LAK run on trigonal Al2C2HfSc3 (No. 156), cell parameters taken from Sc3HfSn2C2 finished: DOS within ~0.2 eV of E_F = 0.435 states/eV per atom